crystal	space group	method	result
Be3Ti3ZrSi3	Amm2, no. 38	r2SCAN	volumetric mass density 4.20 g/cm^3; E_compound − E_competing phases 34 meV per atom; cohesive energy per atom 5.15 eV atom⁻¹; density of states at the Fermi level 0.44 per eV per atom
SiOI2	Cmc21, no. 36	r2SCAN+rVV10	volumetric mass density 3.47 g/cm^3; E_compound − E_competing phases 75 meV per atom; cohesive energy per atom 3.96 eV atom⁻¹
FeCaF6	P21, no. 4	r2SCAN+U	volumetric mass density 3.39 g/cm^3
NiAcGe2	Cmcm, no. 63	r2SCAN	volumetric mass density 8.53 g/cm^3; E_compound − E_competing phases 62 meV per atom; cohesive energy per atom 4.65 eV atom⁻¹; density of states at the Fermi level 0.51 per eV per atom
GaOHF2	P1, no. 1	r2SCAN+rVV10	volumetric mass density 4.45 g/cm^3; E_compound − E_competing phases 19 meV per atom; cohesive energy per atom 4.26 eV atom⁻¹
TiAsTe	Immm, no. 71	r2SCAN	volumetric mass density 6.83 g/cm^3; E_compound − E_competing phases 14 meV per atom; cohesive energy per atom 4.03 eV atom⁻¹; density of states at the Fermi level 0.12 per eV per atom
Pb3Ca	Imm2, no. 44	r2SCAN	volumetric mass density 9.04 g/cm^3; cohesive energy per atom 2.94 eV atom⁻¹; density of states at the Fermi level 0.61 per eV per atom
Zr2H	Pn-3m	r2SCAN	volumetric mass density 6.05 g/cm^3; cohesive energy per atom 4.86 eV atom⁻¹; density of states at the Fermi level 0.777 per eV per atom